At the optPBE-vdW level, cubic barium metasilicate [#221] (in the unit cell of SrSiO₃) shows a lowest Γ-point phonon frequency excluding acoustic modes (imaginary reported as negative) of 290.1 cm-1.